VMoHf2N2 [Pm] by r2SCAN meta-GGA => volume of the conventional unit cell 78.57 Å³, number of formula units Z 1, volume per atom 13.10 Å³
Zn2Cd3S5 [Imm2] by DFT (PBEsol) => unit cell volume 446.8 Å³, number of atoms in the cell 20
SnSi2Ge3 [P3m1] by r2SCAN meta-GGA => unit-cell volume (Z = 1) 141.9 Å³
CdSn5Te6 [C2/m] by PET-MAD-S 1.6 (machine-learned potential) => volume of the unit cell (24 atoms) 762.3 Å³
LiAg2Cd [Fm-3m] by vdW-DF-cx => cell volume 272.9 Å³, number of atoms in the cell 16
In2Zn2As2SeS [Pm] by DFT (PBEsol) => cell volume V 395.3 Å³, number of formula units Z 2, volume per atom 24.71 Å³
Ru3LaSi2 [P6/mmm] by DFT-LDA => unit cell volume (6 atoms) 96.24 Å³, volume per atom 16.04 Å³
ScWB2 [Amm2] by SevenNet-l3i5 (machine-learned potential) => volume of the unit cell 91.32 Å³, number of atoms in the cell 8, volume per atom 11.41 Å³
CaSr3O8 [P2] by HSE06 hybrid DFT => unit cell volume 174.1 Å³, number of formula units Z 1
Sc2N [P6_3mc] by r2SCAN meta-GGA => cell volume (6 atoms) 96.30 Å³, volume per atom 16.05 Å³
B5N4As [I-4] by PET-MAD-S 1.6+D3(BJ) (machine-learned potential) => volume of the conventional unit cell 144.7 Å³, number of formula units Z 2
Ag3Zr6Ti2Hf [Cmmm] by PET-MAD-S 1.6 (machine-learned potential) (remark: doubtful: it relaxed to a cell whose proportions differ from the given one's by over 8%) => unit cell volume 499.3 Å³, number of formula units Z 2